crystal & space group & theory & remark & mixing enthalpy with respect to C2/m ScBiO3 and C2/m AlBiO3 [meV per atom] \\
\hline
ScAlBi2O6 & Cm & DFT-LDA & doubtful: the cell and its end members may not have kept one structure & 18.37 \\